{"formula": "HfTi2Zn3", "sg": "P-3m1, #164", "xc": "PET-OMat-S (machine-learned potential)", "lowest optical phonon at the zone centre (negative if imaginary) [cm⁻¹]": 101.7}
{"formula": "Ra2CdB6O12", "sg": "R-3", "xc": "r²SCAN", "nearest neighbours (B–O) [Å]": 1.32, "nearest neighbours (Cd–O) [Å]": 2.32, "nearest neighbours (Ra–O) [Å]": 2.85}
{"formula": "P3ScY2", "sg": "I4/mmm, #139", "xc": "r²SCAN", "absorption of a small sphere in water (400 to 700 nm) [μm²/μm³]": 13, "absorption of a small sphere in water (700 to 1350 nm) [μm²/μm³]": 4.0}
{"formula": "Zn2PdO4", "sg": "P4122", "xc": "HSE", "calculated band gap [eV]": 2.9}
{"formula": "Ir4MgY", "sg": "F-43m, #216", "xc": "r²SCAN", "field gradient Vzz (Y) [×10²¹ V/m²]": 0.00, "field gradient Vzz (Mg) [×10²¹ V/m²]": 0.00}
{"formula": "CdMo3O12Th", "sg": "P6_3/m, #176", "case": "temp. 300 K", "xc": "r²SCAN", "median speed (heat carriers) [km/s]": 2.1}
{"formula": "HgSc2Se2Te2", "sg": "C2, #5", "case": "under biaxial strain of +3% in the (001) plane", "xc": "GGA-PBEsol", "lowest optical phonon at the zone centre (negative if imaginary) [cm⁻¹]": 21.43, "mean electronic relative permittivity": 8.516, "long-wavelength refractive index (mean over directions)": 2.918}
{"formula": "Fr2TlF5", "sg": "P4/mmm", "xc": "r2SCAN shifted to the HSE06 gap", "refractive index at long wavelengths": 1.52, "electronic permittivity": 2.32, "refractive index at 589 nm": 1.54, "birefringence at long wavelengths": 0.013, "birefringence at 589 nm": 0.014, "Abbe number": 53}